Task: estimate the r2SCAN+rVV10 result for non-crystalline Si17C83 (at.%, mass density 2.318 g cm⁻³) (remark: a learned potential made the glass).
Answer: vibrational entropy at 300 K 0.995 k_B per atom and zero-point energy 138 meV/atom

Task: estimate the r2SCAN result for Ta2Pd9Cu (P4/mmm).
Answer: energy above hull 1 meV/atom, cohesive energy 5.11 eV/atom, states at Fermi level 0.25 per eV per atom, unenhanced Sommerfeld coefficient 7.2 mJ/(mol K²), density 12.84 g/cm³ and formation energy with spin-orbit coupling -0.385 eV/atom

Q: What does r2SCAN+rVV10 give for TeSeBr (Cmcm)?
A: The energy above hull is 53 meV/atom, the cohesive energy is 2.35 eV/atom, the states at Fermi level is 0.25 per eV per atom, the unenhanced Sommerfeld coefficient is 1.77 mJ/(mol K²), the density is 5.11 g/cm³ and the formation energy with spin-orbit coupling is -0.121 eV/atom.

Task: estimate the PBEsol+DMFT result for RhPdO2 (#166) (uniaxial [0001] strain of -2.4%, laterally clamped).
Answer: electronic heat capacity coefficient γ 1.672 mJ/(mol K²)

Task: estimate the PBEsol result for AuAgSn (#216).
Answer: lowest optical phonon at the zone centre (negative if imaginary) 112.0 cm⁻¹, mean linear thermal expansion coefficient at 300 K 11.22 10⁻⁶/K, mean Grüneisen parameter at 300 K 1.621, heat capacity at constant pressure at 300 K 75.21 J/(mol K) and entropy at 298.15 K 147.30 J/(mol K)

Task: estimate the r2SCAN result for hexagonal WC.
Answer: electron phonon coupling lambda 0.16, three lowest branches share of lambda 45 %, superconducting temperature 0.00 K, superconducting temperature anisotropic 0.00 K, Sommerfeld coefficient with phonon enhancement 0.74 mJ/(K² mol of formula units) and states of both spins at Fermi level 0.14 per eV per atom
Experiment gives it a Sommerfeld coefficient of 0.79 mJ/(mol K²). Experiment gives WC (fcc, Fm-3m) a superconducting temperature of 10 K.

Q: What does r2SCAN give for Sr2Ni2As2N (C2/m)?
A: The energy above hull is 27 meV/atom, the cohesive energy is 4.11 eV/atom, the states at Fermi level is 0.56 per eV per atom, the unenhanced Sommerfeld coefficient is 9.24 mJ/(mol K²) and the density is 5.74 g/cm³.

Q: What does PBEsol+DMFT give for Y3RhGa3Si2 (#189)?
A: The electronic heat capacity coefficient γ is 5.130 mJ/(mol K²).